Calculated properties

At the r²SCAN level, ordered BaZn2Ga0.5Al1.5 (P-4m2, #115) (remark: metallic, and in good metals electrons carry most of the heat) shows a bulk over shear modulus of 1.64, a longitudinal sound speed of 4.29 km/s, a transverse sound speed of 2.49 km/s, a mean sound speed of 2.76 km/s, a Debye temperature of 291 K and a minimum lattice thermal conductivity of 0.65 W/(m K).
According to r²SCAN, GaAuMg2La (I4mm, #107) (remark: metallic, and in good metals electrons carry most of the heat) has a bulk over shear modulus of 2.75, a longitudinal sound speed of 3.84 km/s, a transverse sound speed of 1.90 km/s, a mean sound speed of 2.13 km/s, a Debye temperature of 223 K and a minimum lattice thermal conductivity of 0.52 W/(m K).
At the r²SCAN level, Nb5Ta4Ti (P4/mmm, #123) (remark: metallic, and in good metals electrons carry most of the heat) shows a bulk over shear modulus of 4.10, a longitudinal sound speed of 4.48 km/s, a transverse sound speed of 1.92 km/s, a mean sound speed of 2.17 km/s, a Debye temperature of 247 K and a minimum lattice thermal conductivity of 0.67 W/(m K).
At the r2SCAN+rVV10 level, ordered Hf0.5Ti0.5Bi2 (I422, #97) (remark: metallic, and in good metals electrons carry most of the heat) shows a bulk over shear modulus of 2.24, a longitudinal sound speed of 3.35 km/s, a transverse sound speed of 1.77 km/s, a mean sound speed of 1.98 km/s, a Debye temperature of 202 K and a minimum lattice thermal conductivity of 0.45 W/(m K).
When SnS (Pnma) is measured, the longitudinal speed of sound is 3715 m/s (ultrasonic pulse echo) and the transverse speed of sound is 1701 m/s (ultrasonic pulse echo). When SnS (phase not stated) is measured, the Debye temperature is 270 K (80 K). According to r2SCAN+rVV10, stannous sulfide (P-1, #2) has a bulk over shear modulus of 1.12, a longitudinal sound speed of 3.01 km/s, a transverse sound speed of 1.92 km/s, a mean sound speed of 2.11 km/s, a Debye temperature of 216 K and a minimum lattice thermal conductivity of 0.45 W/(m K).
According to r²SCAN, AlNi3YB (P6/mmm, #191) (remark: metallic, and in good metals electrons carry most of the heat) has a bulk over shear modulus of 2.17, a longitudinal sound speed of 6.23 km/s, a transverse sound speed of 3.33 km/s, a mean sound speed of 3.72 km/s, a Debye temperature of 472 K and a minimum lattice thermal conductivity of 1.3 W/(m K).
According to r²SCAN, MgHfIrPd (F-43m) (remark: metallic, and in good metals electrons carry most of the heat) has a bulk over shear modulus of 4.09, a longitudinal sound speed of 4.21 km/s, a transverse sound speed of 1.81 km/s, a mean sound speed of 2.04 km/s, a Debye temperature of 239 K and a minimum lattice thermal conductivity of 0.67 W/(m K).
At the r²SCAN level, RuZr4 (I4/m, #87) (remark: metallic, and in good metals electrons carry most of the heat) shows a bulk over shear modulus of 2.34, a longitudinal sound speed of 4.89 km/s, a transverse sound speed of 2.55 km/s, a mean sound speed of 2.85 km/s, a Debye temperature of 309 K and a minimum lattice thermal conductivity of 0.74 W/(m K).